According to hybrid DFT (HSE06), K2ThS3 in C2/m, #12 has a computed least direct gap of 3.96 eV, a computed band gap with spin-orbit coupling of 3.92 eV and a computed least direct gap with spin-orbit coupling of 3.93 eV.

At the HISS level, TiTaGaC in P-3m1, #164 shows a computed band gap of 0.00 eV.

At the DFT (r2SCAN) level, PdSn in P63/mmc, #194 shows a mean Bader charge (Pd) of -0.63 e and a mean Bader charge (Sn) of 0.63 e.

According to DFT (r2SCAN), Mo2NiPd6 in Fmmm, #69 has a field gradient Vzz (Mo) of -2.29 ×10²¹ V/m², a field gradient's asymmetry (Mo) of 0.74, a quadrupole coupling size (Mo) of 1.22 MHz, a highest NQR line (Mo) of 0.337 MHz, a field gradient Vzz (Ni) of 2.98 ×10²¹ V/m² and a field gradient's asymmetry (Ni) of 0.06.